DFT results

With r²SCAN+rVV10, we obtain for Tl2AcPuS4 (P2/m) an electron DOS effective mass of 3.2 mₑ, an effective density of states at the conduction band edge at 300 K of 1.4e+20 per cm³, a CB1–CB2 separation within the CBM spin channel of 0.00 eV, an energy offset to the CBM of the other spin channel of 0.92 eV, an effective mass of holes of 7.7 mₑ and a valence-band density-of-states effective mass of 2.6 mₑ.
With r²SCAN+rVV10, we obtain for C16H17N5O2 (Cc) an electron DOS effective mass of 5.5 mₑ, an effective density of states at the conduction band edge at 300 K of 3.2e+20 per cm³, an energy difference between the first and second conduction bands of 0.00 eV, an effective mass of holes of 18 mₑ, a valence-band density-of-states effective mass of 15 mₑ and a hole effective density of states (Nv) at 300 K of 1.5e+21 per cm³.